DFT results

| Crystal | Space group | Method | Unit-cell volume (hexagonal axes, 9 atoms) [Å³] |
|---|---|---|---|
| Sc2N | R-3m, #166 | r2SCAN meta-GGA | 143.5 |